First-principles data

With PBEsol, we obtain for AlIn$_{3}$N$_{3}$Sb (Cm, #8) a theoretical energy band gap of 0.0 eV.

With r²SCAN+rVV10, we obtain for Ga$_{2}$SbTe$_{4}$Cl$_{7}$ (P2$_{1}$/c, #14) a theoretical energy band gap of 1.5 eV.

Calculations on WRu$_{2}$ intermetallic (P6$_{3}$/mmc, #194) with HSE06 yield a theoretical energy band gap of 0.0 eV.

With HSE06+D3, we obtain for ScSbSe$_{3}$ (P2$_{1}$/m, #11) ((001) in-plane biaxial strain of +0.8%) a theoretical energy band gap of 1.2 eV.

Calculations on the nickel cadmium nitride Ni$_{3}$CdN (Pm$\bar{3}$m, #221) with r2SCAN yield a theoretical energy band gap of 0.0 eV.

Calculations on the uranium nickel silicide U$_{3}$Ni$_{4}$Si$_{4}$ (Immm, #71) with r2SCAN yield a theoretical energy band gap of 0.0 eV.

Calculations on the sodium zirconium iodide Na$_{2}$ZrI$_{6}$ (R$\bar{3}$, #148) with HSE06 yield a theoretical energy band gap of 2.6 eV.

With HSE06, we obtain for Ca3TeSeS (P63mc) a theoretical energy band gap of 2.1 eV.

Calculations on SnPd$_{2}$Cu intermetallic (P4/mmm, #123) with HSE06 yield a theoretical energy band gap of 0.0 eV.

With HSE06, we obtain for CsAuHg intermetallic (Pmma, #51) a theoretical energy band gap of 0.0 eV.

With PBE0, we obtain for Al$_{2}$Se$_{2}$Te (I4$_{1}$md, #109) a theoretical energy band gap of 4.0 eV.

Calculations on a (110) film of Sc$_{4}$RhGa$_{3}$ intermetallic (roughly 9 Å in thickness, outermost Ga sites occupied by Sn) with HSE12s yield a theoretical energy band gap of 0.0 eV.